Simulation summary

## NaYbP2S6 (P-1), (001) surface, ending in S over S and NaYb and, on the other side, ending in PS over S
r2SCAN+rVV10 results
mean tensile surface stress τ (in-plane average): 0.6 N/m